Cu₃O₈Pb₂Sr₂Y (Pmna) | r2SCAN shifted to the HSE06 gap | calculated absorption onset relative to the band gap: 0.04 eV | absorption threshold for vertical transitions at α = 10 μm⁻¹: 2.98 eV | α at 589 nm (direct transitions only): 0.00 per μm | ideal solar cell efficiency for a 0.5 μm thick absorber with direct absorption only: 12.3 %
SnSe5 (C2/m) | r2SCAN+rVV10 shifted to the HSE06 gap | calculated absorption onset relative to the band gap: 0.76 eV | absorption threshold for vertical transitions at α = 10 μm⁻¹: 1.77 eV | α at 589 nm (direct transitions only): 44 per μm | ideal solar cell efficiency for a 0.5 μm thick absorber with direct absorption only: 12.6 %